With r²SCAN with spin–orbit coupling, we obtain for Ca2As [I4/mmm] (remark: The undoped crystal's own electrons and holes change the coefficient by 10 μV/K or more up to 10²¹ per cm³ at 300 K, up to 10²¹ at 600 K and up to 10²¹ at 900 K, and the second set's often at heavier doping and lower temperature too. Those values, of which some even have their sign reversed, hang on the overlap, and on giving electrons and holes the same relaxation time. r2SCAN can close a real gap. HSE06 gives these bands a gap of 0.39 eV) a thermoelectric power of the undoped crystal at room temperature with density-of-states scattering of -99 μV K⁻¹, a thermoelectric power of the undoped crystal at 600 K with density-of-states scattering of -90 μV K⁻¹ and a thermoelectric power of the undoped crystal at 900 K with density-of-states scattering of -85 μV K⁻¹.